Calculated properties

r²SCAN+U predicts that ZnMoF6 (C2/m) has a density of 4.02 g/cm³.

r²SCAN+rVV10 predicts that CuTi2SbO6 (R3) has a density of 5.61 g/cm³, an energy above competing phases of 191 meV/atom and a cohesive energy of 5.69 eV/atom.

r2SCAN gives distrontium stannate (P-62m) a density of 5.91 g/cm³, an energy above competing phases of 51 meV/atom and a cohesive energy of 5.19 eV/atom.

r2SCAN predicts that CoRu7 (P-6m2) has a density of 12.07 g/cm³, an energy above competing phases of 77 meV/atom, a cohesive energy of 6.02 eV/atom and a states at Fermi level of 0.98 per eV per atom.